## C7H5KO5S [P-1]
r2SCAN+rVV10 results
elastic modulus c45: 7.3 GPa
elastic modulus c46: -1.6 GPa
elastic modulus c56: -2.7 GPa

## Na3WO4Cl [P4/nmm], on the r2SCAN structure
an optimally tuned hybrid with spin-orbit coupling results
computed Eg (direct): 7.88 eV

## AlLaSeS [Pm]
PET-OMat-S (machine-learned potential) results
Debye temperature ΘD from the average sound velocity: 301.1 K

## GaCu3Pd4 [Cmmm], Cmmm ordering, 42% unlike pairs
r2SCAN meta-GGA results
average DOS within approximately ±0.4 eV of the Fermi level: 0.247 states/eV per atom